Simulation summary

RbEu2Cl6 [P-31m] was studied in r2SCAN+U, where its Curie temperature equals 10 K, its mean field temperature equals 21 K, its Curie Weiss temperature equals 21 K and its magnon bandwidth equals 3.4 meV.

Within r2SCAN+U, Na3VF6 [P21/c] is found to have a Curie temperature of 0.49 K, a mean field temperature of 0.62 K, a Curie Weiss temperature of 0.62 K, a magnon bandwidth of 0.22 meV, a spin wave stiffness of 0.82 meV Å² and an exchange stiffness of 0.01 pJ/m.

YMn3(BO3)4 [R3] was studied in r2SCAN+U, where its Curie temperature equals 65 K, its mean field temperature equals 125 K, its Curie Weiss temperature equals 125 K, its magnon bandwidth equals 30 meV, its spin wave stiffness equals 28 meV Å² and its exchange stiffness equals 0.67 pJ/m.

Within r2SCAN+U, Ca2CrTiO6 [P21/c] is found to have a Curie temperature of 44 K, a mean field temperature of 65 K, a Curie Weiss temperature of 65 K, a magnon bandwidth of 48 meV, a spin wave stiffness of 54 meV Å² and an exchange stiffness of 0.40 pJ/m.